DFT results

r2SCAN meta-GGA run on RbLuO2 (R-3m) finished: bulk modulus B = 94 GPa
r2SCAN meta-GGA run on Mg2Hf2Ti (I4/mmm, #139) finished: bulk modulus B = 71 GPa
r2SCAN meta-GGA run on Y3NiAl5 (P-62m) finished: bulk modulus B = 87 GPa
r2SCAN meta-GGA run on ZrCoRhSn (F-43m, #216) finished: bulk modulus B = 169 GPa
r²SCAN+U run on Cs2NiO2 (I4/mmm, #139) finished: bulk modulus B = 26 GPa
r2SCAN meta-GGA run on YIn4 (Imma, #74) finished: bulk modulus B = 56 GPa
r2SCAN meta-GGA run on NiRhP (P4/nmm, #129) finished: bulk modulus B = 238 GPa
r²SCAN+rVV10 run on Sc2O2S (P63/mmc) finished: bulk modulus B = 154 GPa
r2SCAN meta-GGA run on PtAu5 (C2/m, #12) finished: bulk modulus B = 169 GPa
DFT (PBEsol) run on YIn2GaN4 (P3m1, #156) finished: bulk modulus B = 135 GPa
r2SCAN meta-GGA run on Sc4MnPt5 (P4/mmm, #123) finished: bulk modulus B = 154 GPa
r2SCAN meta-GGA run on Fe4Ir (I4/mmm) finished: bulk modulus B = 204 GPa
DFT (PBEsol) run on ZrPt5Ag2 (I4/mmm, #139), lattice fixed to that of ZrPt5Cu2 finished: bulk modulus B = 324 GPa
r2SCAN meta-GGA run on La2RhIr3Ga4 (P-4m2) finished: bulk modulus B = 140 GPa
r2SCAN meta-GGA run on ZrNb4 (C2/m) finished: bulk modulus B = 148 GPa
r²SCAN+rVV10 run on Ba2GaAsO (P21/m) finished: bulk modulus B = 42 GPa
DFT (PBEsol) run on Tl2LiCrH6 (P-3m1, #164) finished: bulk modulus B = 20 GPa
r²SCAN+D3(BJ) run on Ag2IrBr6 (R-3, #148), lattice fixed to that of Ag2IrCl6 finished: bulk modulus B = 65 GPa
rVV10 run on HfGe3S2Se6 (Pm) finished: bulk modulus B = 28 GPa
r2SCAN meta-GGA run on Hf2N2Te (P-3m1, #164) finished: bulk modulus B = 150 GPa
r2SCAN meta-GGA run on Sr3Mg (P4/mmm, #123) finished: bulk modulus B = 15 GPa
MACE-MPA-0 (machine-learned potential) run on Ti3GeN2 (P6_3/mmc, #194) finished: bulk modulus B = 203 GPa
r2SCAN meta-GGA run on CaLa2Co2 (Cmmm, #65) finished: bulk modulus B = 25 GPa
r2SCAN meta-GGA run on Zr6PtGa (Pm-3) finished: bulk modulus B = 117 GPa